Simulation summary

Formula, Space group, Functional, Result
BaSO4, Pnma, r2SCAN, powder d_eff 0.00 pm/V; maximum second-order NLO coefficient d for co-polarized fundamental and SH waves 0.00 pm/V
Nb5Se8, #12, r2SCAN, volume magnetization μ0M 0.056 T; spin polarization at the Fermi level 46 %